Simulation summary

Crystal, Symmetry, Theory, Vibrational entropy at 50 K [J/(mol K)], Vibrational entropy at 100 K [J/(mol K)], Vibrational entropy at 200 K [J/(mol K)], Vibrational entropy at 298 K [J/(mol K)], Vibrational entropy at 600 K [J/(mol K)], Vibrational entropy at 1000 K [J/(mol K)]
C2H6KN4O4P, Fdd2, r2SCAN+rVV10, 23, 70, 157, 230, 410, 581